DFT results

orthorhombic SnLi2O3 (#36) by DFT (PBEsol) => min. optical phonon freq. at Γ (imag. as negative) 97.40 cm⁻¹